DFT results

Q: What does r²SCAN give for Rh4CoCa2B4 (Fmmm, orthorhombic)?
A: The ε1 at 633 nm is 1.3 and the imaginary relative permittivity (2nk) at 633 nm is 21.

Task: estimate the r²SCAN result for Y2NbRu5Si2 (P4/mbm).
Answer: ε1 at 633 nm 20 and imaginary relative permittivity (2nk) at 633 nm 21

Task: estimate the r²SCAN result for RhMgCa2Sr (P4/mmm, tetragonal).
Answer: ε1 at 633 nm -3.7 and imaginary relative permittivity (2nk) at 633 nm 9.9

Q: What does r²SCAN give for TaNbPd2 (Pmmm)?
A: The ε1 at 633 nm is -16 and the imaginary relative permittivity (2nk) at 633 nm is 24.

Q: What does r²SCAN give for Al5Ni2Mn (I4/mmm, tetragonal)?
A: The ε1 at 633 nm is -3.0 and the imaginary relative permittivity (2nk) at 633 nm is 25.

Q: What does r²SCAN give for PdRu2Lu3 (P4/mmm, tetragonal)?
A: The ε1 at 633 nm is -4.3 and the imaginary relative permittivity (2nk) at 633 nm is 13.

Q: What does r²SCAN give for MgAl8 (I4/mmm)?
A: The ε1 at 633 nm is -54 and the imaginary relative permittivity (2nk) at 633 nm is 33.

Task: estimate the r²SCAN result for In2Ag5Ba (Immm, orthorhombic).
Answer: ε1 at 633 nm -19 and imaginary relative permittivity (2nk) at 633 nm 13